Simulation summary

Task: estimate the r²SCAN+SOC result for hole transport in AlScCaSiO6 [C2] (remark: The holes are so heavy that they may hop rather than move in bands, which the calculation assumes).
Answer: thermopower at 900 K for a doping level of 1e+18 cm⁻³ 817 uV/K, thermopower at 900 K for a doping level of 1e+19 cm⁻³ 619 uV/K, thermopower at 900 K for a doping level of 1e+20 cm⁻³ 420 uV/K and thermopower at 900 K for a doping level of 1e+21 cm⁻³ 219 uV/K

Task: estimate the DFT (r2SCAN) result for Zn4Cu [I4/m].
Answer: unscreened free-carrier plasma energy ħω_p 9.25 eV, lowest plasmon excitation energy 12.27 eV, −ε1/ε2 at 633 nm 1.1, solar absorptance of an opaque sample 19 %, T_lum (film thickness 10 nm) 15 % and width of the hyperbolic region 0.00 eV

Q: What does r²SCAN+rVV10 with HSE06 band edges give for a substitutional vanadium impurity at the gallium site in GaBa2GeN [P2_1/m] (in the growth that favours it most) (remark: further charges may be stable)?
A: The defect formation energy of the +2 charge state for EF at the valence band edge is 3.12 eV and the defect formation energy of the +1 charge state for EF at the valence band edge is 2.98 eV.

Q: What does DFT (r2SCAN) give for Ta4SiSe8 [F-43m]?
A: The DOS at the Fermi level is 0.64 per eV per atom.

Q: What does DFT-PBEsol give for CoHf4P [P4/mcc] (-2.25% uniaxial strain along [001])?
A: The density of states N(E) averaged over approximately EF ± 0.4 eV is 0.931 states/eV per atom and the uniaxial normal stress (compression negative) is -4.179 GPa.

Q: What does DFT (r2SCAN) give for TiZnSn [Amm2]?
A: The Ti 3d PDOS per atom integrated over occupied states is 3.2, the titanium 3d band centre (filled states only, Fermi level at zero) is -1.58 eV, the Zn 3d PDOS per atom integrated over occupied states is 9.9, the zinc 3d band centre (filled states only, Fermi level at zero) is -7.71 eV, the Sn 5s PDOS per atom integrated over occupied states is 1.5 and the tin 5s band centre (filled states only, Fermi level at zero) is -8.15 eV.

Q: What does DFT (r2SCAN) give for Mg2Na3H7 [I4/mmm]?
A: The main component Vzz of the EFG tensor at Mg is 0.054 ×10²¹ V/m², the asymmetry parameter of the electric field gradient at Mg is 0.00, the size of the Mg NMR quadrupolar coupling CQ is 0.258 MHz and the highest Mg NQR frequency is 0.078 MHz.

Q: What does B3LYP give for MgCs2Ge3Se8 [P2_12_12_1] (remark: it relaxed far from the starting structure)?
A: The formation energy from the elements is -0.85 eV per atom.

Task: estimate the DFT (r2SCAN) result for ZnPd4La [Cmmm].
Answer: formation energy from the elements -0.75 eV per atom

Task: estimate the r²SCAN+rVV10 result for tetragonal GeO2 (110) on top of orthorhombic YBO3 (100).
Answer: W_sep 1.37 J/m2, smallest cross-interface atomic separation 1.90 Å and interface dipole 2.61 eV

Q: What does DFT (r2SCAN) give for Al2BAs3 [P3m1] (remark: without LO-TO splitting)?
A: The highest Γ-point phonon frequency is 635 cm-1.

Task: estimate the r²SCAN+rVV10 result for cubic NiAl (111) on top of cubic Bi4Ge3O12 (110).
Answer: smallest cross-interface atomic separation 1.74 Å and interface dipole 0.17 eV

Task: estimate the DFT (r2SCAN) result for SrPtSbO6 [P312] (at 300 K) (remark: metallic, and in good metals electrons carry most of the heat; the lattice part leaves out scattering by electrons, so may be too high).
Answer: a-axis phonon thermal conductivity κph 6.7 W/(m·K), lattice thermal conductivity along the b axis 6.7 W/(m·K) and κph ∥ c 3.1 W/(m·K)

Task: estimate the hybrid DFT (HSE06) result for MnAg6Br12 [R-3].
Answer: calculated VBM–CBM gap 0.00 eV

Task: estimate the r²SCAN+rVV10 with HSE06 band edges result for germanium on the antimony site in GeSb2Te4 (GST124) [R3m] (site 3a at 0 0 0.57, in the growth that favours it most) (remark: Its formation energy is below zero at every Fermi level, so either the crystal takes up this defect in bulk, or a competing phase that would limit it isn't listed).
Answer: defect formation energy E^f for a mid-gap Fermi level -0.36 eV

Q: What does DFT-PBEsol give for TiW3 [P4/mmm]?
A: The calculated VBM–CBM gap is 0.00 eV.

Q: What does r²SCAN+U shifted to the HSE06 gap give for Ba3MnTa2O9 (barium manganese tantalate) [P-3m1]?
A: The static refractive index n(0) is 2.07, the electronic contribution to the dielectric constant is 4.27, the index of refraction n for 589 nm light is 2.11, the long-wavelength Δn is 0.015, the birefringence at a wavelength of 589 nm is 0.016 and the νd is 33.

Q: What does DFT (r2SCAN) give for Al5RhHf [P4/mmm]?
A: The bare plasma frequency ωpl is 5.41 eV, the root mean square (RMS) electron velocity on the Fermi surface is 8.19 ×10⁵ m/s, the λ × ρ0 is 14.2 ×10⁻¹⁶ Ω m², the minimum plasma frequency is 4.20 eV, the largest principal value of ωp is 5.92 eV and the product of bulk resistivity and mean free path (ρ0λ) along the optimal axis is 11.9 ×10⁻¹⁶ Ω m².

Task: estimate the AM05 result for Ba2CN2H2 [P-3m1].
Answer: lowest ω_opt(Γ) (< 0 if imaginary) 45.56 cm-1

Task: estimate the DFT (r2SCAN) result for CdO (cadmium(II) oxide) [R3m] (-2% uniaxial strain along [0001]).
Answer: lowest ω_opt(Γ) (< 0 if imaginary) 46.91 cm-1

Task: estimate the DFT (r2SCAN) result for Nb3Rb2O5Cl7 [C2/c].
Answer: ∂Eg/∂p 30.2 meV/GPa, calculated volume deformation potential of the band gap aV -0.85 eV, calculated logarithmic volume derivative of the minimum direct bandgap -0.85 eV and bulk modulus B 28.2 GPa

Task: estimate the vdW-DF-cx result for AlMg5Ag4 [P4/mmm].
Answer: density of states N(E) averaged over approximately EF ± 0.2 eV 0.289 states/eV per atom

Task: estimate the DFT (r2SCAN) result for Bi substituting for Te (site 2 of 2) in Cd5STe4 [Cm] (1 in 12).
Answer: a 7.878 Å, unit cell dimension b 22.70 Å, lattice constant c 4.527 Å, mean distance between the dopant and its 4 nearest neighbours 2.843 Å and relative change in volume per atom 0.421 %

Q: What does DFT (r2SCAN) give for CoZr6P2 [P-62m]?
A: The mean Bader effective charge QB of Zr is 1.00 e, the mean Bader effective charge QB of Co is -2.06 e and the mean Bader effective charge QB of P is -1.97 e.